Crystal; Symmetry; Case; Theory; Relative spectral weight of the magnetic ions at the poorer edge of that gap [%]
CrRuCl6; P-31m, #162; double counting: following, kelvin: 600; PBEsol+DMFT at 600 K; 72
MnSe; P63mc; -; PBEsol+DMFT at 600 K; 0.0